Computed values

| Compound | Method | Dopant chemical potential relative to saturation [eV] |
|---|---|---|
| CuAlO2:Be (N_Be = 10^15 cm⁻³, T_growth = 850 °C, anion share = 1, Cu share = 1) | HSE06 defect energies in mass-action equilibrium | 0.0779 |